Simulation summary

Cu<sub>4</sub>Ni<sub>4</sub>Pt [I4/mmm, #139]
functional: EAM (force field)
cell volume V: 205.0 Å³
number of formula units Z: 2

IrNa<sub>2</sub>P [P4/nmm, #129]
functional: r2SCAN
volume of the unit cell: 187.0 Å³
number of formula units Z: 2
volume per atom: 23.38 Å³

AlGdO<sub>2</sub> [P-3, #147]
functional: r2SCAN
unit cell volume: 898.6 Å³
number of formula units Z: 18

Bi<sub>4</sub>GeTe<sub>7</sub> [P-3m1, #164]
functional: r2SCAN
volume of the conventional unit cell: 417.6 Å³
number of atoms in the cell: 12

AlAgSeTe [Cc, #9]
functional: PET-OMAD-S (machine-learned potential)
volume of the conventional unit cell (Z = 4): 430.4 Å³

HfIr3 [Pm-3m]
functional: PET-MAD-S 1.6 (machine-learned potential)
unit cell volume (4 atoms): 61.41 Å³
volume per atom: 15.35 Å³

CoAl5 [P4/mmm]
functional: OFR2
unit cell volume (6 atoms): 86.08 Å³

In<sub>2</sub>Sc<sub>2</sub>YN<sub>5</sub> [Cmcm, #63]
functional: r2SCAN
volume of the unit cell: 506.7 Å³
number of formula units Z: 4
volume per atom: 12.67 Å³